compound & space group & method & result \\
\hline
3R-ZnIn₂S₄ & - & PBE+D3(BJ) & conventional cell volume (hexagonal axes, Z = 3) 476.7 Å³; volume per atom 22.70 Å³ \\
YbGa2Al2 & I4/mmm & r²SCAN & conventional cell volume (Z = 2) 190.3 Å³ \\
Cs₂ZnPb & P4₂/m & HSE06 & conventional cell volume (Z = 4) 764.6 Å³ \\
La₂IrI₂ & R-3m & r²SCAN+D3 & conventional cell volume (hexagonal axes, 15 atoms) 519.0 Å³ \\